intermetallic Ag4Al7 (C2/m); r2SCAN meta-GGA; unit cell volume (Z = 2) 359.2 Å³
tungsten molybdenum rhenium sulfide WMo2ReS8 (P-6m2); PBE+D3(BJ); unit cell volume 206.1 Å³; number of formula units Z 1; volume per atom 17.18 Å³
yttrium cobalt nickel boride YCo3NiB (P6/mmm); SevenNet-l3i5 (machine-learned potential); unit-cell volume (12 atoms) 148.6 Å³
2H-WSe2 (P6_3/mmc); SevenNet-0+D3(BJ) (machine-learned potential); cell volume 121.1 Å³; number of formula units Z 2
Cd5Fe6O14 (Cmc21); r2SCAN meta-GGA; cell volume V 1348 Å³; number of atoms in the cell 100
ordered MgS0.25Te0.75 (R3m); vdW-DF-cx; volume of the unit cell (hexagonal axes) 756.5 Å³; number of atoms in the cell 24; volume per atom 31.52 Å³
Ga3Al3N5Sb (Pmm2); SevenNet-0 (machine-learned potential); volume of the conventional unit cell (12 atoms) 166.8 Å³
CePO (Cmce); r2SCAN+rVV10; unit cell volume 416.6 Å³; number of formula units Z 8; volume per atom 17.36 Å³